DFT results

compound  space group  case  functional  result  experiment
SrCN3H3  P6_3/m, hexagonal  -  DFT-PBE  density 2.57 g/cm^3; decomposition energy ΔEd (compound minus competing phases) 60 meV/atom; cohesive energy Ec 4.54 eV/atom  -
Ca2NiIrN2  Pmmm, orthorhombic  -  DFT-r2SCAN  density 6.37 g/cm^3; decomposition energy ΔEd (compound minus competing phases) 7 meV/atom; cohesive energy Ec 5.00 eV/atom; density of states at the Fermi level 0.39 per eV per atom  -
SrCaF4  Pnma, orthorhombic  -  DFT-r2SCAN  density 4.09 g/cm^3; cohesive energy Ec 5.42 eV/atom  -
CsAuCl2  R-3m  no spin  r²SCAN+rVV10  density 5.03 g/cm^3; cohesive energy Ec 3.13 eV/atom  -
rock-salt BaTe  Fm-3m  -1% biaxial strain in the (110) plane  DFT-PBEsol  density 5.310 g/cm^3; mean NN distance 3.440 Å; shortest Te–neighbor distance in the first coordination shell 3.440 Å; maximum distance from Te to its first-shell neighbors 3.471 Å; strain perpendicular to the (110) plane 0.770 %  unstrained BaTe (Fm-3m): density = 5.13 g/cm³ (298 K)
UMoB4  P6/mmm, hexagonal  -  DFT-r2SCAN  density 10.60 g/cm^3; decomposition energy ΔEd (compound minus competing phases) 22 meV/atom; cohesive energy Ec 6.53 eV/atom; density of states at the Fermi level 0.58 per eV per atom  -
K3InSbAs  Pmc2_1, orthorhombic  -  DFT-r2SCAN  density 3.66 g/cm^3; decomposition energy ΔEd (compound minus competing phases) 32 meV/atom; cohesive energy Ec 2.30 eV/atom  -
NbNS4  P-1, triclinic  -  r²SCAN+rVV10  density 2.92 g/cm^3; cohesive energy Ec 4.59 eV/atom  -